{"compound": "ScInN2", "space_group": "P4/mmm, tetragonal", "method": "PET-OMat-S (machine-learned potential)", "elastic stiffness constant C44 [GPa]": 121.2, "Voigt-Reuss-Hill Poisson ratio ν_VRH": 0.240, "polycrystalline longitudinal elastic wave velocity vl [km s⁻¹]": 7.173, "polycrystalline transverse sound velocity [km s⁻¹]": 4.193, "Debye temperature from elastic wave velocities [K]": 599.3}
{"compound": "Ti2CuAg", "space_group": "P4/mmm, tetragonal", "method": "PET-OMAD-S (machine-learned potential)", "elastic stiffness constant C44 [GPa]": 70.13, "Voigt-Reuss-Hill Poisson ratio ν_VRH": 0.364, "polycrystalline longitudinal elastic wave velocity vl [km s⁻¹]": 4.771, "polycrystalline transverse sound velocity [km s⁻¹]": 2.206, "Debye temperature from elastic wave velocities [K]": 300.4}